First-principles data

Q: What does r2SCAN+U give for BaTb2NiO5 (Immm)?
A: The mean electron mass is 0.79 electron masses.

Task: estimate the r2SCAN+U result for AlMoO3 (P21/m).
Answer: rms displacement at 298 K (Al, a) 0.061 Å, rms displacement at 298 K (Al, b) 0.061 Å, rms displacement at 298 K (Al, c) 0.066 Å, rms displacement at 298 K (Mo, a) 0.061 Å, rms displacement at 298 K (Mo, b) 0.055 Å and rms displacement at 298 K (Mo, c) 0.066 Å

Task: estimate the HSE06+D3 result for C38H52N2Se2 (P-1, No. 2).
Answer: volume 9 Å³ per atom

Task: estimate the r2SCAN+rVV10 result for C5H5CuIN3O2 (P2_1/c, No. 14).
Answer: mean Bader basin volume (Cu) 14.2 Å³, mean Bader basin volume (C) 8.9 Å³, mean Bader basin volume (O) 16.4 Å³, mean Bader basin volume (N) 11.8 Å³, mean Bader basin volume (H) 4.7 Å³ and mean Bader basin volume (I) 42.0 Å³

Q: What does r2SCAN+U+rVV10 and HSE06 give for Al2Cl8Ti (C2/c, No. 15)?
A: The electronic permittivity is 2.71, the ionic permittivity is 1.15, the refractive index is 1.64, the birefringence is 0.070, the reflectance below the gap is 0.059 and the electronic polarisability is 24.4 Å³ per formula unit.

Q: What does TM give for TiCuPd (P6/mmm) (remark: doubtful: it includes the strain energy of another functional's geometry)?
A: The energy of formation is -0.2 eV per atom.

Task: estimate the MACE-MPA-0 (machine-learned potential) result for PtRuSi2Ti2 (Pmn2_1, No. 31).
Answer: bulk modulus 193 GPa

Task: estimate the r2SCAN meta-GGA result for YMg2Pd2 (I4/mmm).
Answer: interband ε2 (3 eV) 7.3 and interband ε2 (5 eV) 4.8